Calculated properties

1. Hf2Cr3Al [R-3m]: r²SCAN elastic stiffness C11 161 GPa, elastic stiffness C12 44.2 GPa, elastic stiffness C13 55.1 GPa, elastic stiffness C33 212 GPa, elastic stiffness C44 77.3 GPa, elastic stiffness C14 12.4 GPa